Calculated properties

Q: What does DFT-r2SCAN give for La2ZrSe5 (lanthanum zirconium selenide) [Pnma]?
A: The cell volume is 807.7 Å³, the number of formula units Z is 4 and the volume per atom is 25.24 Å³.

Q: What does DFT-r2SCAN give for MnMo2O4 (manganese molybdenum oxide) [P2]?
A: The cell volume (Z = 4) is 317.8 Å³.